Calculations on Na2MnP5O15 (P21/m) with hybrid DFT (HSE06) yield a computed band gap of 3.58 eV.
With r2SCAN shifted to the HSE06 gap, we obtain for La6CrSn2S14 (P1) a refractive index at 589 nm (at 28° from a) of 2.58, a refractive index at 589 nm (at 27° from b) of 2.62 and a refractive index at 589 nm (at 63° from c) of 2.69.
With DFT (r2SCAN), we obtain for Pt3 Sc2 Sr1 (P4/mmm, no. 123) a unscreened plasma energy of free electrons of 5.78 eV, a least unscreened plasma energy over polarisations of 4.74 eV, a lowest plasmon of 11.51 eV, a plasmonic quality −ε1/ε2 at 633 nm of 0.53, a sunlight absorbed by an opaque piece of 38 % and a daylight through a 10 nm film of 39 %.
Calculations on the 6H-SiC(0001)/Ta3Sb interface with r2SCAN with HSE06 band edges (remark: this method failed its lab check) yield an electron barrier of 0.64 eV and a hole barrier of 2.27 eV.